Simulation summary

Ta2VSiC in Cmcm was studied in DFT (r2SCAN), where its unit cell volume (Z = 4) equals 267.8 Å³.